At the r2SCAN level, NaPuMo₂O₈ in I-4 shows a magnetization of 0.37 T.

According to r2SCAN, Ba₂Pt₃AgZn₄ in P-4m2 has a DOS(E_F) of 0.36 per eV per atom.

At the r2SCAN+U level, BiNiTaO₆ in P4₂nm shows an energy above the convex hull of 60 meV atom⁻¹, a crystal density of 8.39 g/cm³ and a formation energy E_f calculated with spin–orbit coupling (SOC) of -1.846 eV atom⁻¹.

At the PBEsol level, LaYP₂(10-10) surface in R-3m (thickness t = 10.6 Å) shows a density of states N(E) averaged over approximately E_F ± 0.2 eV of 0.357 states/eV per atom.

At the r2SCAN+SOC level, negative charge carriers (e⁻) in cadmium hexacyanoosmate(II) in P-31m shows a Seebeck coefficient at 300 K and a carrier concentration of 1e+18 cm⁻³ of -446 uV/K, a Seebeck coefficient at 300 K and a carrier concentration of 1e+19 cm⁻³ of -253 uV/K, a Seebeck coefficient at 300 K and a carrier concentration of 1e+20 cm⁻³ of -96 uV/K and a Seebeck coefficient at 300 K and a carrier concentration of 1e+21 cm⁻³ of -71 uV/K.

According to r2SCAN+rVV10, YIn₂GeTe₄ in P2/m has a stiffness matrix element C11 of 73.0 GPa, a stiffness matrix element C12 of 24.6 GPa, a stiffness matrix element C13 of 31.1 GPa, a stiffness matrix element C22 of 72.3 GPa, a stiffness matrix element C23 of 32.8 GPa and a stiffness matrix element C33 of 67.4 GPa.

According to r2SCAN, La₂AuGa in Amm2 has a DOS(E_F) of 0.79 per eV per atom.

At the r2SCAN with HSE06 band edges level, aluminum at the germanium position in GeAs₂O₄ in P2₁/c shows a number of unpaired spins in charge state +1 of 0.00 and a number of unpaired spins in charge state 0 of 1.